When Cr2IrPt (space group Pmm2) is calculated with r2SCAN, the electronic DOS at the Fermi energy is 0.69 per eV per atom.

We ran r2SCAN shifted to the HSE06 gap on CaGd4ON4 (space group No. 87) and found that its n∞ is 2.84, its ε∞ is 8.09, its refractive index at a wavelength of 589 nm is 2.85, its birefringence in the long-wavelength limit is 0.111, its Δn at 589 nm is 0.007 and its direct absorption onset at α = 1 μm⁻¹ is 1.13 eV.